Computed values

With r2SCAN+rVV10, we obtain for CaSn$_{2}$As$_{2}$ [R$\bar{3}$m] an energy above hull of 0.0 meV/atom, a cohesive energy of 3.68 eV/atom, a states at Fermi level of 0.06 per eV per atom, an unenhanced Sommerfeld coefficient of 0.70 mJ/(mol K²), a density of 5.47 g/cm³ and a formation energy with spin-orbit coupling of -0.627 eV/atom.

Calculations on Ag$_{3}$Sn with 4 of 18 Ag atoms replaced by Fe and 2 of 6 Sn atoms by Sb with DFT (r2SCAN) (remark: it fails the test of stability) yield a volume change on forming from the elements of -5.61 %, a heat of formation of 0.1178 eV/atom and an energy above competing phases of 0.1288 eV/atom.

With PBEsol+DMFT, we obtain for Nb$_{2}$MoWS$_{8}$ [Pmm2] an electronic heat capacity coefficient γ of 12.41 mJ/(mol K²).

Calculations on SrWNiAs$_{2}$ [I$\bar{4}$m2] with PBEsol+DMFT yield an electronic heat capacity coefficient γ of 9.110 mJ/(mol K²).

With DFT (r2SCAN), we obtain for Cs$_{4}$Au$_{3}$ [I$\bar{4}$3d] an energy above hull of 14 meV/atom, a cohesive energy of 2.17 eV/atom, a states at Fermi level of 1.10 per eV per atom, an unenhanced Sommerfeld coefficient of 18.13 mJ/(mol K²), a density of 5.91 g/cm³ and a formation energy with spin-orbit coupling of -0.265 eV/atom.

With DFT (r2SCAN), we obtain for ScPd$_{3}$Ga$_{2}$ [P6$_{3}$/mmc] an energy above hull of 0.0 meV/atom, a cohesive energy of 4.49 eV/atom, a states at Fermi level of 0.39 per eV per atom, an unenhanced Sommerfeld coefficient of 5.58 mJ/(mol K²) and a density of 8.76 g/cm³.

Calculations on Y$_{6}$AsTe$_{3}$S$_{2}$ [C2/m] with r2SCAN+rVV10 yield an energy above hull of 31 meV/atom, a cohesive energy of 5.45 eV/atom, a states at Fermi level of 0.31 per eV per atom, an unenhanced Sommerfeld coefficient of 8.9 mJ/(mol K²), a density of 5.75 g/cm³ and a formation energy with spin-orbit coupling of -1.882 eV/atom.

Calculations on InGa$_{7}$O$_{12}$ [P$\bar{1}$] with DFT (r2SCAN) yield an isochoric heat capacity (50 K) of 44 J/(mol K), an isochoric heat capacity (100 K) of 140 J/(mol K), an isochoric heat capacity (200 K) of 286 J/(mol K), an isochoric heat capacity (298 K) of 368 J/(mol K), an isochoric heat capacity (600 K) of 458 J/(mol K) and an isochoric heat capacity (1000 K) of 484 J/(mol K).

Calculations on La$_{2}$Ni$_{4}$In$_{3}$ [Cmce] with DFT (r2SCAN) yield an energy above hull of 65 meV/atom, a cohesive energy of 4.12 eV/atom, a states at Fermi level of 0.63 per eV per atom, an unenhanced Sommerfeld coefficient of 13.41 mJ/(mol K²) and a density of 8.22 g/cm³.

With r2SCAN+rVV10, we obtain for RbSn$_{4}$S$_{8}$ [C2/m] an energy above hull of 24 meV/atom, a cohesive energy of 3.67 eV/atom, a states at Fermi level of 0.23 per eV per atom, an unenhanced Sommerfeld coefficient of 7.2 mJ/(mol K²), a density of 3.51 g/cm³ and a formation energy with spin-orbit coupling of -0.636 eV/atom.

With DFT (r2SCAN), we obtain for Sc$_{2}$Ni$_{12}$Si$_{7}$ [P$\bar{3}$] an energy above hull of 12 meV/atom, a cohesive energy of 5.25 eV/atom, a states at Fermi level of 0.29 per eV per atom, an unenhanced Sommerfeld coefficient of 14.3 mJ/(mol K²) and a density of 6.43 g/cm³.

Calculations on NbTiMn4 [F-43m] with PBEsol+DMFT yield an electronic heat capacity coefficient γ of 40.884 mJ/(mol K²).

With DFT (r2SCAN), we obtain for YNiP [P6$_{3}$/mmc] an energy above hull of 0.0 meV/atom, a cohesive energy of 5.39 eV/atom, a states at Fermi level of 0.53 per eV per atom, an unenhanced Sommerfeld coefficient of 3.72 mJ/(mol K²) and a density of 5.88 g/cm³.

Calculations on LaMn2B2 [I4/mmm] with DFT (r2SCAN) yield an energy above hull of 96 meV/atom, a cohesive energy of 4.83 eV/atom, a states at Fermi level of 0.42 per eV per atom, an unenhanced Sommerfeld coefficient of 4.95 mJ/(mol K²) and a density of 6.17 g/cm³.

Calculations on Ni2GeSi [Pmc21] with DFT (r2SCAN) yield an isochoric heat capacity (50 K) of 15.2 J/(mol K), an isochoric heat capacity (100 K) of 48.4 J/(mol K), an isochoric heat capacity (200 K) of 80.0 J/(mol K), an isochoric heat capacity (298 K) of 90.0 J/(mol K), an isochoric heat capacity (600 K) of 97.2 J/(mol K) and an isochoric heat capacity (1000 K) of 98.8 J/(mol K).

With DFT (r2SCAN), we obtain for SrIn$_{2}$P$_{2}$ [R$\bar{3}$m] an entropy at 298.15 K of 172.35 J/(mol K).